GGA-PBEsol gives orthorhombic GaPtMn₂ (Pmmm, no. 47) a unit cell volume (Z = 1) of 54.17 Å³. MACE-MPA-0 (machine-learned potential) gives Ca3ZrCAs2 (P-6m2) a unit cell volume (7 atoms) of 178.8 Å³. MACE-MPA-0 (machine-learned potential) gives orthorhombic HfCaO₃ (Cmcm, no. 63) a unit cell volume of 254.2 Å³ and a number of atoms in the cell of 20. r2SCAN+rVV10 gives orthorhombic Ca₂SrPo₃ (Immm, no. 71) a unit cell volume of 432.7 Å³, a number of formula units Z of 2 and a volume per atom of 36.06 Å³. r²SCAN predicts that VCr5Si2 (P-4m2) has a unit cell volume (8 atoms) of 92.56 Å³. GGA-PBEsol gives orthorhombic BeHg₃SeTe₃ (Pmm2, no. 25) a unit cell volume of 236.5 Å³ and a number of formula units Z of 1. r2SCAN+rVV10 predicts that cubic ThSbI (F4̄3m, no. 216) has a unit cell volume of 428.9 Å³ and a number of formula units Z of 4. MACE-MPA-0 (machine-learned potential) predicts that cubic Pd₃V (Pm3̄m, no. 221) has a unit cell volume (4 atoms) of 59.84 Å³.